Simulation summary

Cu₂BeGeS₄ in #121 | r²SCAN | largest component of the Pockels tensor 1.59 pm/V | maximum electro-optic figure of merit n³r 35.4 pm/V | maximum electro-optic figure of merit n³r/ε (ε along the field) 3.52 pm/V
FeCo₂Pt in #123 | r²SCAN | electronic DOS in a window of about ±0.2 eV centered on the Fermi energy 0.708 states/eV per atom | ⟨v_F⟩ 4.321 10⁵ m/s | spin polarization near the Fermi level -63.26 % | largest single-site spin moment (m_max) 3.056 μB
3R-niobium diselenide | r2SCAN+rVV10 | Nb atomic magnetic moment μ(Nb) 0.54 μB
PdAuZn₅ in #123 | r²SCAN | total DOS at the Fermi energy calculated with SOC 0.29 per eV per atom
Ga₂Te₃ (gallium(III) telluride) in #9 | r2SCAN+rVV10 and r2SCAN | second-order elastic constant C46 -6.7 GPa
PtP₂O₆F₂ in #147, (101̄3) face, terminated by F over half a layer of O, P (out of PtP₂), half a layer of O, F, O, half a layer of O, PtP (out of PtP₂), half a layer of O, F, O, O and 2 O, from the bulk band edges | r2SCAN+rVV10 | surface ionization potential 7.82 eV
CdBeTe₂ in #92 | HSE06 | calculated energy gap 2.45 eV
Cs₂SnGeBr₆ in #225 | r2SCAN+rVV10 | energy above the convex hull 20 meV/atom | E_coh 3.09 eV/atom | density ρ 4.36 g/cc | spin-orbit-corrected formation energy per atom -1.288 eV/atom
Li₂HfS₃ in #15 | r²SCAN | energy above the convex hull 22 meV/atom | E_coh 4.78 eV/atom | density ρ 4.55 g/cc | spin-orbit-corrected formation energy per atom -1.715 eV/atom
CuAg₃Zn₂Si₂S₈ in #1, +1% uniaxial strain along [010] | B1WC | calculated direct gap E_g,dir 2.411 eV
CaInI3 in Cmcm | HSEsol | net magnetization 0.00 Bohr magnetons per atom
Hf₃Ru/a-SiO₂ interface | r2SCAN with HSE06 band edges (remark: a learned potential made the glass; doubtful) | φ_Bp 5.426 eV
Ba₂InBiO in #11 | r2SCAN+rVV10 | calculated min. direct gap (incl. SOC) 0.34 eV
NaPu₃Br₈ in #166 | r2SCAN+rVV10 | total DOS at the Fermi energy calculated with SOC 0.82 per eV per atom
TiMo in #74 | r²SCAN | heat of formation -0.11 eV/atom
RbGeH3 in P21/m | r2SCAN shifted to the HSE06 gap | refractive index extrapolated to infinite wavelength 1.87 | ε_inf 3.49 | refractive index at 589 nm 1.96 | Δn (long-wavelength limit) 0.029 | birefringence (λ = 589 nm) 0.040 | reciprocal dispersive power 11
La₃ZrIr₂Rh₂ in #99, on the lattice of Y3ZrIr2Rh2 | optPBE-vdW | calculated energy gap 0.00 eV
Hf₂CP in #166 | r²SCAN | partial DOS of Hf 5d states at E_F per eV and Hf atom 0.41 | partial DOS of C 2p states at E_F per eV and C atom 0.11 | partial DOS of P 3p states at E_F per eV and P atom 0.16
Sb₄Se₂S in #166 | r2SCAN+D4 | V/N 28.1 Å^3/atom
TiTaNb₃Te₂Se₆ in #194, double counting: fixed, kelvin: 600 | PBEsol+DMFT at 600 K with a fixed double counting, paramagnetic | DMFT-calculated electronic gap of the paramagnet 0.0 eV | mass renormalisation factor within DMFT 1.69 | γ_DMFT per f.u. 13.3 mJ/(mol K²) | largest screened local moment along one axis from paramagnetic DMFT 0.64 μB | largest instantaneous local magnetic moment along one axis from DMFT 1.71 μB
Y₂ZnCrO₆ in #2 | r2SCAN+U | energy above the convex hull 85 meV/atom | density ρ 5.81 g/cc
Li₂(SH)(SeH) in #6 | r²SCAN | average net Bader charge per Li atom 0.89 e | average net Bader charge per H atom -0.07 e | average net Bader charge per Se atom -0.79 e | average net Bader charge per S atom -0.85 e
AgIn₅Se₈(001)/InP(100) | r2SCAN+rVV10 | work of separation 0.874 J m-2 | shortest interatomic distance across the interface 2.40 angstrom | interface dipole Δ -0.429 eV
Hg₄TeSeS₂ in #121, (101) face, terminated by half a layer of Te over Hg | r2SCAN+rVV10 | out-of-plane displacement of outer tellurium atoms (positive away from the slab centre) 0.13 angstrom